According to DFT (PBEsol), InGaBSb3 (Imm2) has a volume of the unit cell of 317.9 Å³, a number of formula units Z of 2 and a volume per atom of 26.49 Å³.
According to r²SCAN+U, NiRaO₂ (Cmcm) has a conventional cell volume (16 atoms) of 295.2 Å³.
At the vdW-DF3-opt2 level, MgS₂ (Pa3̄) shows a unit cell volume of 226.2 Å³ and a number of formula units Z of 4.
According to SevenNet-0 (machine-learned potential), AlNiLa (P6̄2m) has a volume of the conventional unit cell (Z = 3) of 181.3 Å³ and a volume per atom of 20.14 Å³.
At the rev-vdW-DF2 level, TiSi5C5Sn (P3m1) shows a unit-cell volume (12 atoms) of 148.7 Å³ and a volume per atom of 12.39 Å³.
At the r2SCAN meta-GGA level, ZrScAs (I4/mmm) shows a unit cell volume of 238.7 Å³ and a number of atoms in the cell of 12.
At the DFT (PBE) level, MnFeCuO₄ (Imma) shows a unit-cell volume of 288.0 Å³ and a number of formula units Z of 4.
According to r²SCANh, Ag16Be7MnGe8S32 (I-4) has a unit-cell volume of 2565 Å³ and a number of formula units Z of 2.
At the HSE06 hybrid DFT level, K₄Rb₂SeS₂ (P3̄m1) shows a unit cell volume of 334.5 Å³ and a number of formula units Z of 1.
According to PET-OMat-S (machine-learned potential), YAu3 (Pmmn) has a cell volume (8 atoms) of 161.5 Å³.
According to r2SCAN meta-GGA, Y8As4S3 (C2/m) has a unit-cell volume (Z = 2) of 728.4 Å³ and a volume per atom of 24.28 Å³.
At the DFT (PBEsol) level, GaCd₂AgS₄ (I4̄2m) shows a volume of the conventional unit cell (16 atoms) of 364.7 Å³ and a volume per atom of 22.79 Å³.
At the DFT (PBEsol) level, AlZn₃La₂ (Cm) shows a volume of the unit cell (12 atoms) of 258.5 Å³.
At the revPBE0 level, BeHgMnTe3 (Imm2) (remark: not the ground state) shows a conventional cell volume (12 atoms) of 364.2 Å³.
At the r²SCAN+D4 level, ZrZnS₂Cl₂ (P3̄m1) shows a volume of the unit cell of 134.5 Å³ and a number of atoms in the cell of 6.
At the HSE06 hybrid DFT level, GaSc₂Mg (Fm3̄m) shows a unit cell volume (Z = 4) of 323.6 Å³.
At the r²SCAN+U+rVV10 level, VPbCa₂Cl₈ (P2/m) shows a cell volume V (12 atoms) of 319.2 Å³.
At the r²SCAN+rVV10 level, BiGaIn (P2₁/m) shows a volume of the unit cell of 153.7 Å³ and a number of formula units Z of 2.
According to r²SCAN+rVV10, Cu₃YTe₃ (R3̄) has a unit cell volume (hexagonal axes) of 983.2 Å³, a number of formula units Z of 6 and a volume per atom of 23.41 Å³.
At the rev-vdW-DF2 level, Bi₂BaO₄ (C2/m) shows a cell volume (28 atoms) of 540.2 Å³.
At the r²SCANh level, alpha-MnNaO₂ (C2/m) shows a unit cell volume of 85.20 Å³ and a number of atoms in the cell of 8.
According to DFT (PBEsol), TaHfC2 (P4/mmm) has a cell volume V of 46.05 Å³, a number of atoms in the cell of 4 and a volume per atom of 11.51 Å³.
At the PBE+U level, Sr2Y2Fe4O11 (Cmmm) shows a unit cell volume (38 atoms) of 470.1 Å³ and a volume per atom of 12.37 Å³.
According to r2SCAN meta-GGA, C11b MoSi₂ has a unit cell volume of 80.28 Å³ and a number of formula units Z of 2.